DFT results

1. Zn4Si2O7(OH)2·H2O (space group Imm2): r2SCAN band-gap shift per unit pressure 24.7 meV/GPa, theoretical dE_g/d ln V -2.08 eV, theoretical rate of change of the minimum vertical gap with the natural logarithm of volume -2.01 eV, bulk modulus 84.4 GPa [expt.: bulk modulus 70 GPa (hemimorphite, isothermal, Birch-Murnaghan fit with pressure derivative fixed at 4, X-ray diffraction)]